DFT results

Formula, Symmetry, System, Functional, Remark, Result
HgIn2I8, "C2/m, No. 12", -, r2SCAN+rVV10, -, main component V_zz of the EFG tensor at In 6.40 ×10²¹ V/m²; η_Q(In) 0.64; magnitude of the In quadrupole coupling constant 119 MHz; highest pure quadrupole resonance frequency of indium 19.2 MHz
Zn2NiF6, "C2/m, No. 12", -, r2SCAN+U, -, G 22.8 GPa; Young's modulus 62.8 GPa; negative ratio of transverse to axial strain 0.38; density ρ 4.66 g/cc; incompressibility K 83.4 GPa; universal anisotropy 2.0
MgScIn6, P4/mmm, -, hybrid DFT (HSE06), -, density of states N(E) averaged over approximately E_F ± 0.2 eV 0.463 states/eV per atom
Ba4HfO6, "R-3c, No. 167", at a temperature of 300 K, DFT (r2SCAN), -, median mean free path Λ of thermal energy carriers 16 nm; median speed of heat-carrying phonons 2.1 km/s; median τ_ph (heat carriers) 7.2 ps
MgCuAs2, Fmmm, -, DFT (r2SCAN), -, spectral extent of optical hyperbolicity 0.00 eV; absorptive part ε_2 of the interband dielectric function averaged from 800 to 2500 nm 29
Cs2Ni3F8, "C2/m, No. 12", -, r2SCAN+U, -, computed VBM–CBM gap 4.85 eV
La2Cu3Si, Fmmm, -, DFT (r2SCAN), -, "Drude plasma energy ħΩ_p 2.91 eV; v_F,rms 3.26 ×10⁵ m/s; interconnect figure of merit ρλ 21.5 ×10⁻¹⁶ Ω m²; lowest plasma frequency ω_p 2.44 eV; ω_p,max 3.35 eV; product of resistivity and electron mean free path along the most favourable axis 17.6 ×10⁻¹⁶ Ω m²"
a-Ge0.48Se0.27Te0.25, -, -, r2SCAN+rVV10, a learned potential made the glass, "c_v (harmonic, 500 K) 0.279 J g⁻¹ K⁻¹; c_v (harmonic, 600 K) 0.280 J g⁻¹ K⁻¹"
Sr2ScNi9, R-3m, -, DFT (r2SCAN), -, magnitude of the Sc quadrupole coupling constant 20.0 MHz; highest pure quadrupole resonance frequency of scandium 4.29 MHz
Ba15V32Sb2O83(SeO3)15, "P1, No. 1", -, hybrid DFT (HSE06), -, computed VBM–CBM gap 2.65 eV
perovskite KMgH3 (100) covered by orthorhombic ZrPtGe (100), -, -, r2SCAN+rVV10, -, shortest nearest-neighbour distance across the interface 1.98 Å
Ca5Ag3, "I4/mcm, No. 140", -, DFT (r2SCAN), -, percentage lattice strain Δa/a at 1% volume dilatation 0.29; percent change in lattice parameter c per 1% change in volume 0.43
V5WSi2, "P-4m2, No. 115", -, DFT (r2SCAN), -, "Drude plasma energy ħΩ_p 2.85 eV; v_F,rms 1.84 ×10⁵ m/s; interconnect figure of merit ρλ 12.6 ×10⁻¹⁶ Ω m²; lowest plasma frequency ω_p 2.57 eV; ω_p,max 2.97 eV; product of resistivity and electron mean free path along the most favourable axis 11.8 ×10⁻¹⁶ Ω m²"
CaV4O9, "P4/n, No. 85", -, r2SCAN+U, -, specific heat at constant volume at 298 K 0.653 J g⁻¹ K⁻¹
Hg3GeTe2F6, "P-3m1, No. 164", -, r2SCAN+rVV10, -, ΔH_f -1.67 eV per atom
RhCu, P4/nmm, -, DFT (r2SCAN), -, absorptive part ε_2 of the interband dielectric function averaged from 800 to 2500 nm 77
Zr3TaSi2, "Fmm2, No. 42", -, DFT (r2SCAN), -, ΔH_f -0.76 eV per atom
LaAlTeO6, P-31c, at 600 K, DFT (r2SCAN), -, force from third-order IFCs as % of that from second-order IFCs at classical thermal displacements 17; four-phonon share of heat-carrying phonon scattering in per cent 7; percentage of lattice thermal conductivity from wave-like tunnelling 13
Zr4CBi2N, "P-3m1, No. 164", -, DFT (r2SCAN), -, reflectance dip wavelength 470 nm; reflectivity at the dip 44 %
CsKMgF4, "I4mm, No. 107", -, DFT (r2SCAN), -, conduction-band density-of-states effective mass 0.57 mₑ; electron effective density of states (Nc) at 300 K 1.1e+19 cm⁻³; spacing of the two lowest CBs 1.25 eV; effective hole mass 2.6 mₑ; hole DOS mass m_dh 6.7 mₑ; effective density of states in the valence band at 300 K 4.4e+20 cm⁻³
MnPt2Se6, "C2/m, No. 12", -, r2SCAN+rVV10, -, energy barrier for interlayer sliding 3.30 meV Å⁻²
RbUO2(NO3)3, "R-3c, No. 167", -, DFT (r2SCAN), -, Pugh's ductility index (B/G) 4.06; v_l 2.16 km/s; shear wave velocity 0.93 km/s; average sound speed v_avg 1.05 km/s; θ_Debye 127 K; κ_min 0.37 W/m-K
Cs2Rb3IrO6, "C2/m, No. 12", -, DFT (r2SCAN), -, Ir–O nearest-neighbor distance 1.92 Å; Rb–O nearest-neighbor distance 2.71 Å; Cs–O nearest-neighbor distance 2.91 Å
Ca4Cu3Ga, "Pm, No. 6", -, DFT (r2SCAN), -, density ρ 3.57 g/cc; decomposition energy (negative if stable) 19 meV/atom; cohesive energy (E_coh) 3.06 eV per atom; Fermi-level density of states 0.55 per eV per atom